Computed values

r2SCAN predicts that Mg3NiIr2In3 (P-62m) has a width of hyperbolic range of 0.00 eV and a mean interband ε2 from 800 to 2500 nm of 43.
r2SCAN predicts that HfTaMo2 (P4/mmm) has a states at Fermi level with spin-orbit coupling of 1.23 per eV per atom.